Calculated properties

At the PET-MAD-S 1.6 (machine-learned potential) level, V2SiN2S2 (P-6m2) shows a unit cell volume (Z = 1) of 80.36 Å³.

At the r2SCAN level, BaTiGe3O9 (P-6c2) shows a unit cell volume of 411.6 Å³ and a number of atoms in the cell of 28.

According to r2SCAN, Zr4SeS7 (P3m1) has a unit cell volume of 293.3 Å³, a number of formula units Z of 1 and a volume per atom of 24.44 Å³.

According to HSE06, AuPO4 (gold(III) phosphate) (C2/c) has a unit cell volume of 351.3 Å³, a number of formula units Z of 4 and a volume per atom of 14.64 Å³.